Computed values

Ga4P2AsSb (R3m) | r²SCAN | unit cell volume (hexagonal axes, 24 atoms): 549.6 Å³
VAl₄ (Im-3m) | MACE-MPA-0 (machine-learned potential) | unit cell volume (Z = 2): 197.9 Å³ | volume per atom: 19.79 Å³
SnPtSe4 (P2/m) | PBE+D3(BJ) | unit cell volume: 134.4 Å³ | number of atoms in the cell: 6 | volume per atom: 22.40 Å³
MgCdAl4S8 (F-43m) | GGA-PBE | unit cell volume (56 atoms): 1094 Å³ | volume per atom: 19.53 Å³
FrK₄Br₅ (Immm) | r²SCAN+rVV10 | unit cell volume: 765.2 Å³ | number of formula units Z: 2
Sr₂ZnAsSb (Cmc2₁) | r²SCAN | unit cell volume: 605.2 Å³ | number of atoms in the cell: 20
Nb₄AuAlC₂ (P-6m2) | r²SCAN | unit cell volume: 118.4 Å³ | number of atoms in the cell: 8
Ga₄PBi₂Sb (I-42m) | GGA-PBEsol | unit cell volume: 441.1 Å³ | number of formula units Z: 2
Ta₂Nb₉ (C2/m) | MACE-MPA-0 (machine-learned potential) | unit cell volume (22 atoms): 402.5 Å³ | volume per atom: 18.29 Å³
GaS (C2/m) | PET-MAD-S 1.6+D3(BJ) (machine-learned potential) | unit cell volume: 518.6 Å³ | number of formula units Z: 12
La2YSc3O9 (P4/mmm) | MACE-MPA-0 (machine-learned potential) | unit cell volume (15 atoms): 199.9 Å³ | volume per atom: 13.33 Å³
La₂(CN₂)₃ (R-3c) | HSE | unit cell volume (hexagonal axes): 1276 Å³ | number of formula units Z: 6 | volume per atom: 19.34 Å³
SrAg2GaZn (Imm2) | r²SCAN+D3(BJ) | unit cell volume (10 atoms): 214.2 Å³
LiBC₂O₆ (C2) | HSE | unit cell volume (20 atoms): 219.2 Å³ | volume per atom: 10.96 Å³
TeSe (C2) | revPBE+D3(BJ) | unit cell volume (Z = 6): 325.8 Å³
NbPt (Pnma) | HISS | unit cell volume: 260.4 Å³ | number of formula units Z: 8
Mn₂RuCoGe₂ (P-6m2) | PET-OMat-S (machine-learned potential) | unit cell volume (Z = 1): 79.42 Å³
Y₂Si₃Ge (C222₁) | GGA-PBEsol | unit cell volume: 463.2 Å³ | number of formula units Z: 4 | volume per atom: 19.30 Å³
Pt2SiGe3 (P3m1) | HSE | unit cell volume: 128.3 Å³ | number of atoms in the cell: 6
ZrVS₄ (Pc) | SevenNet-l3i5 (machine-learned potential) (remark: doubtful: it relaxed to a cell whose proportions differ from the given one's by over 8%) | unit cell volume (Z = 2): 218.9 Å³
PbSiCSn (P3m1) | r²SCAN | unit cell volume: 167.6 Å³ | number of atoms in the cell: 8
Eu2GeS4 (P21) | GGA-PBE | unit cell volume: 349.3 Å³ | number of formula units Z: 2
GaNbO₄ (C2/m) | HSE | unit cell volume (Z = 4): 297.1 Å³
D022 TaPd₃ (I4/mmm) | EAM (force field) | unit cell volume: 125.9 Å³ | number of atoms in the cell: 8